Calculated properties

Formula; Space group; Case; Functional; Result; measured
La3Ni2Si3; Cmcm, no. 63; -; r2SCAN, harmonic; "ratio of the lowest phonon gap's upper edge to its lower (1 if there is no gap) by r2SCAN 1.14; zero-point energy by r2SCAN 31.5 meV per atom; vibrational entropy at 298 K by r2SCAN 277.6 J/(mol K); harmonic heat capacity per volume at 298 K by r2SCAN 1.829 MJ/(m³·K)"; -
Zr5Si3N; P63/mcm, no. 193; -; r2SCAN, harmonic; "ratio of the lowest phonon gap's upper edge to its lower (1 if there is no gap) by r2SCAN 1.04; zero-point energy by r2SCAN 45.6 meV per atom; vibrational entropy at 298 K by r2SCAN 225.9 J/(mol K)"; -
YCu2Te3; C2/m; element: Cu; r2SCAN+rVV10, harmonic; "ratio of the lowest phonon gap's upper edge to its lower (1 if there is no gap) by r2SCAN 1; zero-point energy by r2SCAN 22.2 meV per atom; vibrational entropy at 298 K by r2SCAN 250.2 J/(mol K); mean frequency of Cu's vibrations by r2SCAN 127 cm⁻¹; mean force constant of Cu by r2SCAN 69 N/m; root-mean-square displacement of Cu along one axis at 0 K by r2SCAN 0.0509 Å"; -
Ba6Gd2Te3O18; I4/mmm, no. 139; -; harmonic phonons (r2SCAN, with PBEsol's Born charges); "ratio of the lowest phonon gap's upper edge to its lower (1 if there is no gap) by r2SCAN 1.03; zero-point energy by r2SCAN 56.2 meV per atom; vibrational entropy at 298 K by r2SCAN 737 J/(mol K); harmonic heat capacity at 298 K by r2SCAN 586 J/(mol K)"; -
CsNiF3; Pm-3m; -; harmonic phonons (r2SCAN, with PBEsol+U's Born charges); "ratio of the lowest phonon gap's upper edge to its lower (1 if there is no gap) by r2SCAN 1; zero-point energy by r2SCAN 39.4 meV per atom; vibrational entropy at 298 K by r2SCAN 140.5 J/(mol K); harmonic heat capacity at 298 K by r2SCAN 113.0 J/(mol K); frequency of the octahedra's tilt by r2SCAN (negative if imaginary) 196 cm⁻¹"; -
wurtzite AlN; P63mc, no. 186; -; r2SCAN, harmonic; "ratio of the lowest phonon gap's upper edge to its lower (1 if there is no gap) by r2SCAN 1.07; zero-point energy by r2SCAN 98.9 meV per atom; vibrational entropy at 298 K by r2SCAN 19.8 J/(mol K)"; standard entropy = 20 J/(mol K) (wurtzite, 298 K)
AgBi3O6; P21/c, no. 14; -; r2SCAN, harmonic; "ratio of the lowest phonon gap's upper edge to its lower (1 if there is no gap) by r2SCAN 1.04; zero-point energy by r2SCAN 46.1 meV per atom; vibrational entropy at 298 K by r2SCAN 299 J/(mol K)"; -
Ti2Si2O7; C2/m, no. 12; -; harmonic phonons (r2SCAN, with PBEsol+U's Born charges); "ratio of the lowest phonon gap's upper edge to its lower (1 if there is no gap) by r2SCAN 1.17; zero-point energy by r2SCAN 88.8 meV per atom; vibrational entropy at 298 K by r2SCAN 162 J/(mol K); harmonic heat capacity at 298 K by r2SCAN 182 J/(mol K)"; -
ZrV2O7; Pa-3, no. 205; -; r2SCAN, harmonic; "ratio of the lowest phonon gap's upper edge to its lower (1 if there is no gap) by r2SCAN 1.07; zero-point energy by r2SCAN 72.2 meV per atom; vibrational entropy at 298 K by r2SCAN 218 J/(mol K)"; -
Hf6Zr7AsN12; P-6m2, no. 187; -; r2SCAN, harmonic; "ratio of the lowest phonon gap's upper edge to its lower (1 if there is no gap) by r2SCAN 1.61; zero-point energy by r2SCAN 61.7 meV per atom; vibrational entropy at 298 K by r2SCAN 530 J/(mol K)"; -
ordered TaGe0.25Si1.75; P3212, no. 153; -; r2SCAN, harmonic; "ratio of the lowest phonon gap's upper edge to its lower (1 if there is no gap) by r2SCAN 1.07; zero-point energy by r2SCAN 45.9 meV per atom; vibrational entropy at 298 K by r2SCAN 73.2 J/(mol K)"; -
HfPd5; Cmmm, no. 65; -; r2SCAN, harmonic; "ratio of the lowest phonon gap's upper edge to its lower (1 if there is no gap) by r2SCAN 1; zero-point energy by r2SCAN 25.3 meV per atom; vibrational entropy at 298 K by r2SCAN 222.6 J/(mol K)"; -
AuIn3Te5; R3; element: Au; r2SCAN+rVV10, harmonic; "ratio of the lowest phonon gap's upper edge to its lower (1 if there is no gap) by r2SCAN 1.24; zero-point energy by r2SCAN 18.7 meV per atom; vibrational entropy at 298 K by r2SCAN 433.8 J/(mol K); mean frequency of Au's vibrations by r2SCAN 56 cm⁻¹; mean force constant of Au by r2SCAN 57 N/m; root-mean-square displacement of Au along one axis at 0 K by r2SCAN 0.0478 Å"; -
ordered Sn0.75Si0.25O2; Immm, no. 71; element: Si; r2SCAN, harmonic; "ratio of the lowest phonon gap's upper edge to its lower (1 if there is no gap) by r2SCAN 1; zero-point energy by r2SCAN 78.1 meV per atom; vibrational entropy at 298 K by r2SCAN 47.1 J/(mol K); mean frequency of Si's vibrations by r2SCAN 416 cm⁻¹; mean force constant of Si by r2SCAN 335 N/m; root-mean-square displacement of Si along one axis at 0 K by r2SCAN 0.0427 Å"; -
IrSi2; Fm-3m, no. 225; -; r2SCAN, harmonic; "ratio of the lowest phonon gap's upper edge to its lower (1 if there is no gap) by r2SCAN 1.34; zero-point energy by r2SCAN 43.8 meV per atom; vibrational entropy at 298 K by r2SCAN 81.6 J/(mol K)"; -
L12 YAl3; Pm-3m, no. 221; -; r2SCAN, harmonic; "ratio of the lowest phonon gap's upper edge to its lower (1 if there is no gap) by r2SCAN 1.18; zero-point energy by r2SCAN 39.9 meV per atom; vibrational entropy at 298 K by r2SCAN 106.0 J/(mol K)"; -